Computed values

Task: estimate the DFT-HSE06 result for IrFeAc₂O₈ (P1̄).
Answer: theoretical Eg^dir 1.40 eV

Q: What does DFT-r2SCAN give for KZn2(BO3)Cl2 (R32)?
A: The elastic compliance sum S11 + S12 at 0 K is 9.27 1/TPa, the 0 K compliance matrix element S13 is -6.17 1/TPa and the 0 K compliance matrix element S33 is 44.2 1/TPa.